| Formula | Symmetry | Theory | Energy relative to the R-3m structure [meV/atom] |
|---|---|---|---|
| wurtzite GaP | - | PBE | -122.1 |
| ordered InP0.5As0.5 | P-4m2 | PET-OMat-S (machine-learned potential) | -218.5 |
| NaN3 | C2/m | PBEsol | -0.02 |